When Rb3UPu2Se6 in C2/m is calculated with r2SCAN+rVV10, the total spin moment is 13.00 μB/formula unit.
We ran r2SCAN+rVV10 on cesium cerium actinium sulfide (Cs₃Ce₂AcS₆) in C2/m and found that its total spin moment is 0.00 μB/formula unit.
We ran r²SCAN on erbium tantalum oxide (ErTa₇O₁₉) in P-6c2 (remark: 4f moments left out) and found that its total spin moment is 0.00 μB/formula unit.
When Na4MnNiCl8 in P2/m is calculated with HSE06 (remark: another spin order may be lower), the total spin moment is 7.0 μB/formula unit.
When the Mn-Fe-Pd-Ni compound MnFePd₃Ni₃ in P-4m2 is calculated with PBEsol (remark: another spin order may be lower), the total spin moment is 9.53 μB/formula unit.
We ran PBEsol on the Mn-Au-In compound Mn₂AuIn in P4/mmm and found that its total spin moment is 0.00 μB/formula unit.
When the Zr-Au-In compound Zr₂AuIn in I4/mmm is calculated with r²SCAN, the total spin moment is 0.00 μB/formula unit.
When Fe4Co8Al3Si in Pm-3m is calculated with r²SCAN (remark: another spin order may be lower), the total spin moment is 21.00 μB/formula unit.
When Ni₄Co₃V₉B₁₈N₁₈Cl₃₂ in P3m1 is calculated with r2SCAN+rVV10 (remark: the magnetic order is undecided), the total spin moment is 10.00 μB/formula unit.
When Sr3Mn2PuO9 in P-3m1 is calculated with r2SCAN+U, the total spin moment is 0.00 μB/formula unit.
We ran r²SCAN on MgIn₂Al₆As₈Te in Cmc2₁ and found that its total spin moment is 0.00 μB/formula unit.
When tetragonal KO₂ is calculated with r2SCAN+D4, the total spin moment is 1.00 μB/formula unit.